Computed values

At the a fit to the RPA's screening (on r²SCAN's bands) level, Cs₂TeS₂ [Cmc2₁, No. 36] shows an inverse screening radius of 1.17 Å⁻¹.

At the a fit to the RPA's screening (on r²SCAN's bands) level, Ba₂CdTe₃ (barium cadmium telluride) [Pnma, No. 62] shows an inverse screening radius of 1.16 Å⁻¹.

According to a fit to the RPA's screening (on r²SCAN's bands), LaSiBO5 [P3121] has an inverse screening radius of 1.45 Å⁻¹.

According to a fit to the RPA's screening (on r²SCAN's bands), calcium magnesium orthosilicate olivine has an inverse screening radius of 1.42 Å⁻¹.

According to a fit to the RPA's screening (on r²SCAN's bands), Zn₂Sn₂BiP₃ (zinc tin bismuth phosphide) [C2, No. 5] has an inverse screening radius of 1.19 Å⁻¹.

According to a fit to the RPA's screening (on r²SCAN's bands), Ga2TeSe [R3m] has an inverse screening radius of 1.18 Å⁻¹.

At the a fit to the RPA's screening (on r²SCAN's bands) level, CuAl₂AsSe₂ [I4̄m2, No. 119] shows an inverse screening radius of 1.21 Å⁻¹.

According to a fit to the RPA's screening (on r²SCAN's bands), La(CN2)F [Cmcm] has an inverse screening radius of 1.41 Å⁻¹.